{"formula": "Sr₂Pb₃O₈", "sg": "C2/m, No. 12", "xc": "DFT-r2SCAN", "nearest-neighbour bond length d(Pb–O) [Å]": 2.16, "nearest-neighbour bond length d(Sr–O) [Å]": 2.47}
{"formula": "barium orthotellurate", "sg": "R-3, No. 148", "xc": "DFT-r2SCAN", "ratio of bulk modulus to shear modulus": 3.84, "speed of longitudinal sound waves [km s⁻¹]": 4.45, "shear wave velocity [km s⁻¹]": 1.96, "Debye velocity [km s⁻¹]": 2.21, "Debye temperature θD [K]": 248, "minimum lattice contribution to the thermal conductivity [W m⁻¹ K⁻¹]": 0.66}
{"formula": "Cs₂TlF₆", "sg": "Fm-3m, No. 225", "xc": "DFT-r2SCAN", "ΔHf [eV/atom]": -2.2}
{"formula": "CsReCl4", "sg": "Ama2", "xc": "r2SCAN+rVV10", "elastic constant C11 [GPa]": 26.7, "elastic constant C12 [GPa]": 13.9, "elastic constant C13 [GPa]": 11.9, "elastic constant C22 [GPa]": 26.8, "elastic constant C23 [GPa]": 11.9, "elastic constant C33 [GPa]": 31.1}
{"formula": "Nb₆RuPd", "sg": "I4/mmm, No. 139", "xc": "DFT-r2SCAN", "Nb 4d projected DOS at the Fermi level (states/eV per Nb atom)": 0.88, "Ru 4d projected DOS at the Fermi level (states/eV per Ru atom)": 0.50, "Pd 4d projected DOS at the Fermi level (states/eV per Pd atom)": 0.41}
{"formula": "LiNiAlF₆", "sg": "P4₂nm, No. 102", "xc": "DFT-HSE06", "calculated minimum vertical gap between the valence and conduction bands [eV]": 6.64}
{"formula": "Zn₂GeSiN₄", "sg": "I-4, No. 82", "xc": "DFT-r2SCAN", "electron effective mass in the ab plane [m_e]": 0.27, "conduction-band effective mass along c [m_e]": 0.27}
{"formula": "LaRh₂In₅", "sg": "Immm, No. 71", "xc": "DFT-r2SCAN", "electron occupation of the 5s subshell per indium atom": 1.0, "DOS-weighted average of E − EF over occupied In 5s states [eV]": -5.87, "electron occupation of the 5p subshell per indium atom": 2.0, "DOS-weighted average of E − EF over occupied In 5p states [eV]": -3.23}